Computed values

formula; symmetry; system; method; Gd isomer shift relative to the SmPd3 source [mm/s]; eQV_zz(Gd) [mm/s]; principal EFG component Vzz at the Gd site [×10²¹ V/m²]; ηQ(Gd)
gadolinium iodate (Gd(IO3)3); P21/c; Mössbauer hyperfine parameters of 155Gd; r²SCAN; 0.60; -4.33; -9.83; 0.93